Simulation summary

Within r2SCAN+D3(BJ), Hf2TiS4Se2 [P-3m1] is found to have a unit-cell volume (9 atoms) of 199.2 Å³.
ScGe2TaO6 [Amm2] was studied in DFT-PBEsol, where its conventional cell volume (Z = 2) equals 264.6 Å³.